DFT results

PrPdP in P63/mmc, electrons by r²SCAN + SOC (remark: The undoped crystal's own electrons and holes change the coefficient by 10 μV/K or more up to 10²¹ per cm³ at 300 K, up to 10²¹ at 600 K and up to 10²¹ at 900 K, and the second set's often at heavier doping and lower temperature too. Those values hang on the overlap, and on giving electrons and holes the same relaxation time. r2SCAN can close a real gap. In the DFT code and without spin-orbit coupling, HSE06 gives these bands no gap) -> Seebeck coefficient α for a doping density of 1e+18/cm³ at 600 K -10 μV K⁻¹, Seebeck coefficient α for a doping density of 1e+19/cm³ at 600 K -10 μV K⁻¹, Seebeck coefficient α for a doping density of 1e+20/cm³ at 600 K -10 μV K⁻¹, Seebeck coefficient α for a doping density of 1e+21/cm³ at 600 K -13 μV K⁻¹